1. Ir2 La1 Mg3 Pt1 Y2 in Amm2: r²SCAN bulk modulus 91 GPa
2. Y3MgAl in Cmcm: r²SCAN bulk modulus 52 GPa
3. monoclinic celsian barium aluminosilicate: r²SCAN bulk modulus 91 GPa
4. Ga2 Ir2 Pd1 Zn1 Zr3 in Amm2: r²SCAN bulk modulus 163 GPa
5. Mg1 Ni1 in P4/mmm: r²SCAN bulk modulus 99 GPa
6. Cs4 Pt2 S2 Se1 Te1 in Cm: LDA bulk modulus 35 GPa
7. Sn1 Ti4 Zn1 in C2/m: r²SCAN bulk modulus 114 GPa
8. Ba2 O5 Sc2 in C2/c: r²SCAN bulk modulus 66 GPa
9. As1 In1 O1 Sr1 in P63mc: r²SCAN bulk modulus 58 GPa
10. O1 P2 Zr6 in C2/m: r²SCAN bulk modulus 147 GPa
11. Ti7Sn3H2 in Cmmm: r²SCAN bulk modulus 114 GPa
12. B2 TmAu: r²SCAN bulk modulus 104 GPa
13. Ga3 Sn1 Sr2 in P6/mmm: r²SCAN bulk modulus 47 GPa
14. Hg1 S2 Zr1 in R-3m: PET-OMAD-S (machine-learned potential) bulk modulus 25 GPa
15. Al1 Ti5 Zn4 in P4/mmm: r²SCAN bulk modulus 117 GPa
16. In2GaBAs4 in Pmm2: PBEsol+D4 bulk modulus 72 GPa
17. Y3Ru2Ga4 in C2/m: r²SCAN bulk modulus 102 GPa
18. Cu5 Pd4 in Immm: MACE-MPA-0 (machine-learned potential) bulk modulus 144 GPa
19. Pt3 Sb2 in Ibam: r²SCAN bulk modulus 149 GPa
20. Cd1 Cs1 Dy1 Se3 in Cmcm: r²SCAN+rVV10 bulk modulus 28 GPa
21. chromium disulfide (CrS2) in R3m: r²SCAN+rVV10 bulk modulus 41 GPa
22. Ag1 Ga1 S3 Zn1 in Cm: r²SCAN bulk modulus 71 GPa
23. Ba1 Mn2 P2 in I4/mmm: HSE06 bulk modulus 52 GPa
24. Cr1 P2 V1 in Pmc21: r²SCAN bulk modulus 104 GPa